Q: What does r2SCAN+rVV10 shifted to the HSE06 gap give for Tl2InNpI6 [R3]?
A: The refractive index at 589 nm (across c) is 2.20 and the refractive index at 589 nm (along c) is 2.18.

Q: What does DFT-r2SCAN give for ScIrGe [No. 189]?
A: The states at Fermi level with spin-orbit coupling is 0.29 per eV per atom.